First-principles data

crystal & symmetry & system & method & remark & result \\
\hline
delta-Pd$_{2}$Al$_{3}$ & - & Tl replacing Al (Tl$_{Al}$) (11-fold site), 1 out of 27 & optB86b-vdW & - & density of states within about 0.4 eV of the Fermi energy 0.245 states/eV per atom \\
SrCa$_{3}$Cu & P2$_{1}$/m & - & DFT (r2SCAN) & - & electric field gradient V$_{zz}$ at Sr -1.52 ×10²¹ V/m²; EFG asymmetry (Sr) 0.30; magnitude of the Sr quadrupole coupling constant 11.2 MHz; highest nuclear quadrupole resonance frequency of strontium 1.86 MHz; electric field gradient V$_{zz}$ at Cu 2.74 ×10²¹ V/m²; EFG asymmetry (Cu) 0.72 \\
AgAlSiS4 & I-4 & - & SG4 & - & calculated E$_{g}$ (direct) 2.893 eV \\
Rh4Sb3As & Pm & - & DFT (r2SCAN) & - & reflectance at 450 nm 46 %; reflectance at 550 nm 50 %; reflectance at 633 nm 52 %; reflectance at 650 nm 51 % \\
ScMn$_{2}$Si$_{2}$ & I4/mmm & - & DFT (r2SCAN) & - & compression modulus 136 GPa \\
CsYRuH$_{6}$ & F$\bar{4}$3m & - & DFT (r2SCAN) & - & E$_{form}$ -0.26 eV per atom \\
Sr$_{3}$ZnNiO$_{6}$ & R$\bar{3}$c & - & r2SCAN+U & - & O c-axis RMS displacement at 298 K 0.079 angstrom; rms vibrational amplitude of oxygen in a direction perpendicular to c at 298 K 0.080 angstrom \\
amorphous SiO$_{2}$-B$_{2}$O$_{3}$-Al$_{2}$O$_{3}$ (15.3 mol% B$_{2}$O$_{3}$ and 12.1 mol% Al$_{2}$O$_{3}$, balance SiO$_{2}$) & - & - & r2SCAN+rVV10 & a learned potential made the glass; the cells have voids & Cahill-Pohl lower limit to the thermal conductivity at 300 K 1.1 W m⁻¹ K⁻¹; high-temperature amorphous limit of thermal conductivity (Cahill–Pohl) 1.2 W m⁻¹ K⁻¹; longitudinal acoustic (LA) sound velocity v$_{LA}$ 5.81 km/s; transverse sound velocity v$_{t}$ 3.45 km/s \\
La4Pt2Au & I41/amd & - & DFT (r2SCAN) & - & volume 30.8 Å³ per atom \\
amorphous SiO$_{2}$-Al$_{2}$O$_{3}$-ZrO$_{2}$ (25 mol% Al$_{2}$O$_{3}$ and 8.8 mol% ZrO$_{2}$, balance SiO$_{2}$) & - & - & r2SCAN+rVV10 & a learned potential made the glass & harmonic lattice specific heat C$_{V}$ at 500 K 0.924 J/(g K); harmonic lattice specific heat C$_{V}$ at 600 K 0.980 J/(g K) \\
CsHSeO$_{3}$ & P$\bar{1}$ & - & DFT (r2SCAN) & - & energy above the convex hull 0.0 meV/atom; E$_{coh}$ 3.63 eV per atom; ρ 4.03 g/cm3 \\
TlPb$_{2}$BrCl$_{4}$ & C2/m & - & r2SCAN+rVV10 & - & b-axis hole mass m$_{h}$,b 0.93 m_0; effective mass of holes at 5° to the a-axis 1.1 m_0; m$_{h}$* (5° from c*) 3.5 m_0 \\
vanadyl hydroxide & C2/c & - & r2SCAN+U+rVV10 and HSE06 & - & total (electronic + ionic) dielectric constant 8.0 \\
ordered ZnS$_{0.5}$Se$_{0.5}$ & P$\bar{4}$m2 & - & DFT (PBEsol) & - & total (electronic + ionic) dielectric constant 9.7 \\
KNa$_{2}$ScI$_{6}$ & R3 & (0001) slab & r2SCAN+rVV10 & - & surface energy γ 0.11 J m⁻² \\
NaBrCl$_{2}$ & P6$_{3}$/mmc & - & PBEsol+D4 & - & elastic modulus C$_{44}$ -0.28 GPa \\